## monoclinic Ag1 Pd8 Zn2 (C2/m), (100) surface, t_film = 13.1 Å
optPBE-vdW results
work function φ: 4.9 eV

## orthorhombic B2 Os1 W2 (Pnnm), (031) surface
r2SCAN results
work function φ: 4.9 eV

## Sc3HfAl8 (R3m), (0001) surface, ending in Sc over Al, Sc, 3 Al and Sc
r2SCAN results
work function φ: 3.6 eV

## Sc2Ni2Zn (P4/mbm), (211) surface, no spin
r2SCAN results
work function φ: 3.7 eV

## Sr2AgZn7 (P-4m2), (100) surface, ending in SrZn4 over SrAgZn3
r2SCAN results
work function φ: 3.5 eV

## HfTiNb4 (P4/mmm), (101) surface
r2SCAN results
work function φ: 3.5 eV

## monoclinic Au6 Rh1 Zr2 (C2/m), (010) surface, t_film = 3.8 Å
r²SCAN+SOC results
work function φ: 4.7 eV

## cubic Al16 Ru7 Sc6 (Fm-3m), (111) surface, outermost layer 3 Al, subsurface Ru4Al2
r2SCAN results
work function φ: 4.4 eV

## rhombohedral O2 Zr3 (R-3c), (10-10) surface
r2SCAN results
work function φ: 3.3 eV

## Bi1 Ca1 Pd1, (100) slab, ~11 Å thick, indexed on the ordered crystal's axes
HSE12 results
work function φ: 3.9 eV

## Heusler LaCu2In, (111) surface, outermost layer Cu, subsurface In
r2SCAN results
work function φ: 4.0 eV

## cubic Al4 Sc1 Y1 (F-43m), (111) surface, outermost layer 3 Al, subsurface Sc
r2SCAN results
work function φ: 4.4 eV

## orthorhombic B2 Ni1 Ta1 (Pnma), (210) surface, non-spin-polarized
r2SCAN results
work function φ: 4.7 eV

## orthorhombic Nb1 Ni1 Si1 (Pnma), (100) surface, t_film = 9.3 Å
BEEF-vdW results
work function φ: 3.5 eV

## cubic La4 Sb3 (I-43d), (110) surface, outermost layer Sb, subsurface La
r²SCAN+rVV10 results
work function φ: 3.6 eV

## tetragonal Co5 Fe4 (I4/mmm), (100) surface, t_film = 8.4 Å
r²SCAN+rVV10 results
work function φ: 3.9 eV